DFT results

Hg2GaTe3I (space group Cm) by r2SCAN+rVV10 -> unit cell volume 491.0 Å³, number of atoms in the cell 14
NbScBO (space group Cmcm) by PBE -> volume of the unit cell (Z = 4) 184.0 Å³
BAl5N6 (space group R32) by PBE -> unit cell volume (hexagonal axes, 36 atoms) 354.2 Å³, volume per atom 9.839 Å³
RhAl (space group P3m1) by PBE -> unit-cell volume (Z = 2) 58.77 Å³
HgSrO2 (space group R-3m) by r²SCAN -> volume of the unit cell (hexagonal axes, Z = 3) 242.6 Å³
GeSi11 (space group P-4m2) by Tersoff (force field) -> cell volume V 242.8 Å³, number of atoms in the cell 12
Ti9AlMg2N12 (space group R3m) by r²SCAN -> unit cell volume (hexagonal axes) 695.5 Å³, number of atoms in the cell 72
SnSi3O8 (space group C2/m) by PET-OMat-S (machine-learned potential) -> conventional cell volume 217.5 Å³, number of atoms in the cell 24